Calculated properties

PBEsol predicts that orthorhombic MnNiSi has a plasma energy (carriers by spin, majority) of 2.4 eV, a states at Fermi level (carriers by spin, majority) of 0.11 per eV per atom, an electron phonon coupling lambda (carriers by spin, majority) of 0.14, a transport electron phonon coupling (carriers by spin, majority) of 0.17, a plasma energy (carriers by spin, minority) of 1.4 eV and a states at Fermi level (carriers by spin, minority) of 0.53 per eV per atom.

r2SCAN predicts that Fe₂NiIr (space group Cmmm) has a mean Bader charge (Fe) of 0.60 e, a mean Bader charge (Ni) of -0.21 e and a mean Bader charge (Ir) of -0.98 e.

HSE06 predicts that ScRh₃O₆ (space group Cmmm) has a sizes of the largest moments within atomic spheres (Rh) of 0.91 μB.

r2SCAN predicts that TaNi₅Rh₂ (space group Pbam) has a net magnetic moment of 0.41 μB per atom.